AgSr2LiP2 (#187) / GGA-PBEsol / crystallographic density D_x: 4.397 g/cc / average nearest-neighbor distance: 2.748 Å / a: 4.357 Å / unit-cell parameter c: 8.087 Å / mean bond length between the Sr site and its 12 nearest neighbours: 3.227 Å
monoclinic FePO4 (P21/c) / r2SCAN+U shifted to the HSE06 gap / n_∞: 1.73 / high-frequency dielectric constant: 2.99 / n(589 nm): 1.78 / long-wavelength birefringence: 0.025 / birefringence at 589 nm: 0.031 / Abbe no.: 19; vs experiment: FePO4 (phase not stated): refractive index = 1.77 (at 589 nm, greatest principal value)